DFT results

Calculations on Cu2PdMgH4 (space group I-42m) with HSE yield a volume of the conventional unit cell of 146.2 Å³, a number of formula units Z of 2 and a volume per atom of 9.140 Å³.
Calculations on HgP2 (space group I4122) with r²SCAN yield a unit-cell volume (Z = 4) of 271.6 Å³.
With GGA-PBE, we obtain for Al2Ir3La (space group P6/mmm) a unit-cell volume (6 atoms) of 107.0 Å³ and a volume per atom of 17.83 Å³.
With HSE, we obtain for AlZnBS4 (space group I-4) a volume of the unit cell (14 atoms) of 263.9 Å³.
Calculations on ordered Hf0.5Ti0.5SSe (space group Cm) with r2SCAN+rVV10 yield a unit cell volume (12 atoms) of 267.5 Å³ and a volume per atom of 22.29 Å³.
With r²SCAN, we obtain for Rh4TiLa2P3 (space group P-4m2) a unit cell volume of 172.6 Å³ and a number of formula units Z of 1.
Calculations on CuPt6Sb (space group Fm-3m) with HSE yield a volume of the unit cell (Z = 4) of 491.8 Å³.
Calculations on Ni3Mo (space group Pmmn) with r²SCAN yield a unit cell volume of 92.24 Å³ and a number of atoms in the cell of 8.
With GGA-PBE, we obtain for FeYSi (space group P4/nmm) a volume of the unit cell (Z = 2) of 106.3 Å³.
Calculations on CuNiAl (space group Imma) with r²SCAN yield a volume of the conventional unit cell of 147.2 Å³ and a number of formula units Z of 4.
Calculations on SnGe2N2 (space group Cmc21) with r²SCAN yield a cell volume (Z = 4) of 357.8 Å³.
With PET-MAD-S 1.6 (machine-learned potential), we obtain for AlGa3NAs3 (space group Pm) a volume of the unit cell of 154.0 Å³ and a number of atoms in the cell of 8.
With r²SCAN, we obtain for CdZn3Se3Te (space group R3m) a conventional cell volume (hexagonal axes) of 615.3 Å³ and a number of atoms in the cell of 24.
With GGA-PBEsol, we obtain for Au4C6Se5S (space group P1) a unit cell volume of 301.2 Å³, a number of formula units Z of 1 and a volume per atom of 18.83 Å³.
With r2SCAN+rVV10, we obtain for CeYTh2Se4 (space group P2/m) a cell volume V of 204.4 Å³ and a number of formula units Z of 1.
With LDA, we obtain for Cr2AlBi (space group P21) a volume of the unit cell of 123.1 Å³ and a number of formula units Z of 2.